Crystal & Symmetry & Theory & 4p-projected electron count per Ga site in the occupied bands & Occupied Ga 4p band center relative to the Fermi level [eV] \\
\hline
RuIr$_{6}$Ga & #123 & DFT-r2SCAN & 2.3 & -4.97 \\